First-principles data

[DFT-r2SCAN] ordered V2In0.5Al0.5 (P4/mmm, No. 123): plasma frequency = 2.92 eV, rms Fermi velocity = 2.09 ×10⁵ m/s, resistivity times mean free path = 12.8 ×10⁻¹⁶ Ω m², lowest plasma frequency = 0.90 eV, highest plasma frequency = 3.51 eV, resistivity times mean free path along best axis = 8.89 ×10⁻¹⁶ Ω m²
[r2SCAN+rVV10] AgGeSTe (Cm, No. 8): plasma frequency = 3.52 eV, rms Fermi velocity = 8.33 ×10⁵ m/s, resistivity times mean free path = 35.8 ×10⁻¹⁶ Ω m², lowest plasma frequency = 0.67 eV, highest plasma frequency = 5.85 eV, resistivity times mean free path along best axis = 13.5 ×10⁻¹⁶ Ω m²
[DFT-r2SCAN] Sc5Rh6Cu (Immm): plasma frequency = 4.33 eV, rms Fermi velocity = 6.24 ×10⁵ m/s, resistivity times mean free path = 17.0 ×10⁻¹⁶ Ω m², lowest plasma frequency = 4.01 eV, highest plasma frequency = 4.52 eV, resistivity times mean free path along best axis = 15.7 ×10⁻¹⁶ Ω m²
[DFT-r2SCAN] Mn5TaTi4 (P4/mmm, No. 123): plasma frequency = 4.06 eV, rms Fermi velocity = 3.52 ×10⁵ m/s, resistivity times mean free path = 11.3 ×10⁻¹⁶ Ω m², lowest plasma frequency = 2.81 eV, highest plasma frequency = 4.56 eV, resistivity times mean free path along best axis = 8.77 ×10⁻¹⁶ Ω m²
[DFT-r2SCAN] ScGa2Sn (P4/mmm): plasma frequency = 7.21 eV, rms Fermi velocity = 9.29 ×10⁵ m/s, resistivity times mean free path = 9.52 ×10⁻¹⁶ Ω m², lowest plasma frequency = 6.96 eV, highest plasma frequency = 7.32 eV, resistivity times mean free path along best axis = 9.40 ×10⁻¹⁶ Ω m²
[DFT-r2SCAN] Mg2TiZn6 (P6/mmm): plasma frequency = 4.79 eV, rms Fermi velocity = 6.66 ×10⁵ m/s, resistivity times mean free path = 15.3 ×10⁻¹⁶ Ω m², lowest plasma frequency = 4.78 eV, highest plasma frequency = 4.81 eV, resistivity times mean free path along best axis = 13.8 ×10⁻¹⁶ Ω m²
[DFT-r2SCAN] CoIr4Rh2Ru (P2/m, No. 10): plasma frequency = 5.62 eV, rms Fermi velocity = 4.05 ×10⁵ m/s, resistivity times mean free path = 7.11 ×10⁻¹⁶ Ω m², lowest plasma frequency = 4.15 eV, highest plasma frequency = 7.25 eV, resistivity times mean free path along best axis = 4.64 ×10⁻¹⁶ Ω m²
[DFT-r2SCAN] Ge4Pd2Y3 (C2/m, No. 12): plasma frequency = 3.17 eV, rms Fermi velocity = 4.18 ×10⁵ m/s, resistivity times mean free path = 23.0 ×10⁻¹⁶ Ω m², lowest plasma frequency = 2.76 eV, highest plasma frequency = 3.63 eV, resistivity times mean free path along best axis = 19.4 ×10⁻¹⁶ Ω m²
[DFT-r2SCAN] Ag2La3Zn2 (Immm, No. 71): plasma frequency = 2.79 eV, rms Fermi velocity = 3.17 ×10⁵ m/s, resistivity times mean free path = 22.3 ×10⁻¹⁶ Ω m², lowest plasma frequency = 2.34 eV, highest plasma frequency = 3.33 eV, resistivity times mean free path along best axis = 16.1 ×10⁻¹⁶ Ω m²
[DFT-r2SCAN] FeNi (P-6m2, No. 187): plasma frequency = 6.48 eV, rms Fermi velocity = 5.37 ×10⁵ m/s, resistivity times mean free path = 7.62 ×10⁻¹⁶ Ω m², lowest plasma frequency = 5.72 eV, highest plasma frequency = 6.83 eV, resistivity times mean free path along best axis = 6.68 ×10⁻¹⁶ Ω m²
[DFT-r2SCAN] YCo2Al10 (Cmcm): plasma frequency = 2.64 eV, rms Fermi velocity = 3.46 ×10⁵ m/s, resistivity times mean free path = 27.4 ×10⁻¹⁶ Ω m², lowest plasma frequency = 2.32 eV, highest plasma frequency = 2.84 eV, resistivity times mean free path along best axis = 22.2 ×10⁻¹⁶ Ω m²
[DFT-r2SCAN] Ga3La5 (P4/ncc, No. 130): plasma frequency = 1.45 eV, rms Fermi velocity = 1.76 ×10⁵ m/s, resistivity times mean free path = 45.5 ×10⁻¹⁶ Ω m², lowest plasma frequency = 1.38 eV, highest plasma frequency = 1.48 eV, resistivity times mean free path along best axis = 44.2 ×10⁻¹⁶ Ω m²